Computed values

1. Sr<sub>2</sub>TiCrO<sub>6</sub> [P4/mmm]: DFT (PBEsol) unit cell volume (10 atoms) 113.7 Å³, volume per atom 11.37 Å³
2. rock-salt YSb [Fm-3m]: DFT (PBEsol) (remark: doubtful) unit cell volume (8 atoms) 228.8 Å³
3. CuO [P4<sub>2</sub>/mmc]: WC unit cell volume 43.10 Å³, number of atoms in the cell 4
4. SiH<sub>2</sub>Br<sub>2</sub> [C2/c]: rVV10 unit cell volume (Z = 8) 863.9 Å³